DFT results

Q: What does HSE06+BSE give for rhombohedral CClN (R3m, rhombohedral)?
A: The binding energy of the lowest direct exciton is 3.843 eV, the energy of the lowest bright exciton is 4.657 eV and the refractive index at 589 nm with excitons is 1.706.